Within DFT-HSE06, NaZnBe2F8 (space group No. 12) is found to have a theoretical single-spin-channel band gap of 9.59 eV.

α-ferrous sulfate (space group No. 63) (evaluated at temperature T = 600 K) was studied in r²SCAN+U, where its phonon frequency at 50% of cumulative κ_lat (grain size 100 nm) equals 94 cm^-1 and its phonon frequency at 90% of cumulative κ_lat (grain size 100 nm) equals 231 cm^-1.

Within DFT-r2SCAN, a (01-15)-oriented surface of Sc4N3 (space group No. 166) is found to have an E_surf of 1.58 J/m^2.

FeScO3 (space group No. 185) was studied in r²SCAN+U, where its ΔEf equals -2.80 eV/atom.